Calculated properties

DFT-r2SCAN run on Sc₃Cu₄Si₄ [Immm] finished: unit cell volume = 327.8 Å³, number of formula units Z = 2
rev-vdW-DF2 run on Sb₃Ga₃N₅As [P3m1] finished: conventional cell volume (12 atoms) = 211.1 Å³
DFT-r2SCAN run on ZrMoZn [Imma] finished: volume of the unit cell (Z = 4) = 208.3 Å³
BEEF-vdW run on Ti₂Pd₂Zn₂InAl [P-4m2] finished: unit-cell volume (8 atoms) = 130.0 Å³
PBEsol+D3(BJ) run on stannite copper cadmium germanium selenide [I-42m] finished: conventional cell volume (Z = 2) = 351.5 Å³, volume per atom = 21.97 Å³
DFT-PBEsol run on MgHgZn2Te4 [Cm] finished: cell volume V = 492.9 Å³, number of atoms in the cell = 16
DFT-PBEsol run on LaNiRuGe2 [I-4m2] finished: cell volume V = 176.0 Å³, number of formula units Z = 2
DFT-HSE06 run on BePt₂O₅ [Cmcm] finished: volume of the conventional unit cell = 340.8 Å³, number of formula units Z = 4, volume per atom = 10.65 Å³
PET-MAD-S 1.6 (machine-learned potential) run on Fr₄AuBr₃ [Cmmm] finished: unit cell volume = 789.0 Å³, number of formula units Z = 2
r²SCAN+rVV10 run on Tl₅Sr₃Br₁₂ [P-62m] finished: conventional cell volume (Z = 1) = 683.8 Å³
Stillinger-Weber (force field) run on Cd3ZnSe3Te [P3m1] finished: unit-cell volume = 223.0 Å³, number of atoms in the cell = 8
r²SCAN+rVV10 run on RuIrO₅ [P2₁] finished: unit cell volume (Z = 4) = 311.4 Å³
DFT-r2SCAN run on Co₁₃Pt₂ [P-1] finished: unit cell volume (15 atoms) = 175.8 Å³
DFT-r2SCAN run on Na₃PSe₄ (sodium tetraselenophosphate) [Pmn2₁] finished: unit cell volume (16 atoms) = 477.0 Å³, volume per atom = 29.81 Å³
DFT-r2SCAN run on CaIr₂Ge₄ [Pnma] finished: unit cell volume (Z = 4) = 481.6 Å³, volume per atom = 17.20 Å³
DFT-PBEsol run on Ta2Nb4Mo3W3 [I4/mmm] finished: volume of the conventional unit cell = 393.5 Å³, number of atoms in the cell = 24